1. barium zinc fluoride (space group Cmc21): r²SCAN+rVV10 volume of the conventional unit cell 348.2 Å³, number of formula units Z 4
2. CaPd2PGe (space group I4mm): DFT-r2SCAN cell volume V 176.6 Å³, number of atoms in the cell 10